DFT results

According to r2SCAN meta-GGA, trigonal NbNiP$_{8}$ (space group P$\bar{3}$1c, trigonal) (remark: metallic, and in good metals electrons carry most of the heat) has a bulk over shear modulus of 1.28, a longitudinal sound speed of 7.70 km/s, a transverse sound speed of 4.76 km/s, a mean sound speed of 5.25 km/s, a Debye temperature of 629 K and a minimum lattice thermal conductivity of 1.6 W/(m K).
According to r2SCAN + spin-orbit coupling, cubic Rb$_{4}$SrU$_{3}$S$_{12}$ (space group Im$\bar{3}$m, cubic) has a valence split off energy of 0.046 eV, a valence spin splitting of 0.00 meV, a valence spin splitting coefficient α of 0.00 eV Å, a conduction spin splitting of 0.00 meV and a conduction spin splitting coefficient α of 0.00 eV Å.
According to r2SCAN meta-GGA, the neutral Zr vacancy in tetragonal Pb$_{2}$ZrTiO$_{6}$ (PZT 50/50) (space group P4mm, tetragonal) (Zr-rich chemical potentials) has a unrelaxed formation energy of 18.15 eV.
At the r2SCAN+D3(BJ)+SOC level, BeZnGe2N4 (space group I-4) shows a mean electron effective mass of 0.26 electron masses.